Calculations on D019 trititanium aluminide with PET-MAD-S 1.6 (machine-learned potential) yield a unit cell volume of 133.3 Å³, a number of atoms in the cell of 8 and a volume per atom of 16.67 Å³.
Calculations on Al2Fe6O in Fm-3m with r2SCAN (remark: doubtful) yield a conventional cell volume of 435.1 Å³, a number of atoms in the cell of 36 and a volume per atom of 12.09 Å³.
Calculations on AlBAsSb in R3m with PBEsol yield a unit cell volume (hexagonal axes, 12 atoms) of 246.0 Å³.
Calculations on Eu2OI2 in Ibam with r2SCAN+rVV10 yield a volume of the unit cell (Z = 4) of 593.6 Å³ and a volume per atom of 29.68 Å³.
With PET-OMAD-S (machine-learned potential), we obtain for CdMgTe2 in R3m a cell volume V (hexagonal axes) of 405.2 Å³, a number of formula units Z of 3 and a volume per atom of 33.77 Å³.
With HSE06, we obtain for CrMo2Ti in P4/mmm a conventional cell volume of 57.80 Å³ and a number of formula units Z of 1.
With r2SCAN, we obtain for IrPb2Tl2O6 in P-1 a unit-cell volume of 200.5 Å³ and a number of atoms in the cell of 11.
Calculations on V2ScLuO8 in I-4m2 with MACE-MPA-0 (machine-learned potential) yield a unit cell volume of 306.1 Å³ and a number of atoms in the cell of 24.
With PBEsol, we obtain for Ti3HfN4 in Pm-3m a unit-cell volume of 79.36 Å³, a number of formula units Z of 1 and a volume per atom of 9.920 Å³.
With PBE+D3(BJ), we obtain for ordered NbSe0.5Te1.5 in P3m1 a conventional cell volume (6 atoms) of 147.0 Å³.
Calculations on SnBa6GeO2 in Fm-3m with MACE-MPA-0 (machine-learned potential) yield a unit cell volume of 1293 Å³, a number of formula units Z of 4 and a volume per atom of 32.33 Å³.
With r2SCAN, we obtain for CdCa2O3 in Immm a cell volume V (12 atoms) of 161.7 Å³ and a volume per atom of 13.47 Å³.